With r2SCAN+rVV10, we obtain for Ga3S7 (P-1, #2) a calculated density of 3.21 g/cm³, an E_hull (compound itself excluded from the hull) of 26 meV atom⁻¹ and an atomization energy per atom of 3.65 eV per atom. With r2SCAN meta-GGA, we obtain for Pd3SnTi (Cmcm, #63) an interband imaginary permittivity ε″ at 0.5 eV of 30, an interband imaginary permittivity ε″ at 0.75 eV of 29, an interband imaginary permittivity ε″ at 1 eV of 28, an interband imaginary permittivity ε″ at 1.25 eV of 21, an interband imaginary permittivity ε″ at 1.5 eV of 26 and an interband imaginary permittivity ε″ at 2 eV of 20. Calculations on Bi3SbO2Se4 (Cm) with r2SCAN meta-GGA (remark: doubtful: the cell and its end members may not have kept one structure) yield a ΔE_mix vs. Cmc21 Bi2OSe2 and Cmc21 Sb2OSe2 of -17.55 meV atom⁻¹. With DFT (PBEsol), we obtain for InPb (Fddd, #70) (remark: doubtful: the k-mesh, or the interpolation on it, may be too coarse) a unit cell dimension a of 6.932 Å, a lattice constant b of 6.922 Å and a lattice parameter c of 9.345 Å. With r2SCAN with HSE06 band edges, we obtain for interstitial cobalt (Co_i) in lead zirconate titanate 50/50 (R3m, #160) (remark: further charges may be stable) a no. of unpaired electrons for defect charge +4 of 3, a no. of unpaired electrons for defect charge +3 of 2 and a no. of unpaired electrons for defect charge +2 of 1. Calculations on Sc3Pt2Ga (Immm) (+1% biaxial strain in the (010) plane) with vdW-DF yield a density of states within about 0.2 eV of the Fermi energy of 0.549 states/eV per atom. Calculations on BeCdP4Sn2 (I-4, #82) with DFT (PBEsol) yield a second-order elastic constant C33 of 110.1 GPa, a second-order elastic constant C44 of 50.22 GPa, a Poisson's ratio (Voigt–Reuss–Hill average) of 0.271, a longitudinal sound velocity v_l (polycrystalline) of 5.211 km s⁻¹, a transverse elastic wave velocity in the polycrystal of 2.920 km s⁻¹ and a Debye temperature from elastic constants of 344.6 K. Calculations on Cu2PtZn4 (I4/mmm, #139) with r2SCAN meta-GGA yield an unscreened Drude plasma frequency ħω_p of 5.27 eV, a smallest principal value of unscreened ħω_p of 4.71 eV, an energy of the lowest-lying plasmon of 10.71 eV, a −ε′/ε″ (633 nm) of 0.69, a solar absorptance α_s (opaque) of 34 % and a luminous transmittance of a 10 nm thick film of 28 %. Calculations on DySBr (Pmmn) with r2SCAN+rVV10 (remark: 4f moments left out) yield a net magnetization of 0.00 μB per atom. Calculations on AuCs3Pb2Sn2 (Pmmn, #59) with r2SCAN+rVV10 yield a calculated density of 6.05 g/cm³, an E_hull (compound itself excluded from the hull) of 5 meV atom⁻¹ and an atomization energy per atom of 2.80 eV per atom. Calculations on Mg4CdZnO6 (P-3m1) (-1.6% uniaxial strain along [0001]) with HSE06 hybrid DFT yield a calculated direct gap E_g,dir of 3.993 eV. Calculations on HNO3 (P21/c) with HSE06 hybrid DFT yield a calculated minimum direct band gap of 5.97 eV and a calculated E_gap with SO coupling of 5.95 eV.